Simulation summary

Task: estimate the r²SCAN result for YAs$_3$O$_9$ (space group Cc) (remark: signs depend on the cell's orientation).
Answer: second-order NLO tensor element d$_{32}$ 1.62 pm/V, second-order NLO tensor element d$_{11}$ 0.79 pm/V, second-order NLO tensor element d$_{33}$ -0.61 pm/V, second-order NLO tensor element d$_{13}$ -0.56 pm/V, second-order NLO tensor element d$_{12}$ -0.38 pm/V and second-order NLO tensor element d$_{31}$ -0.24 pm/V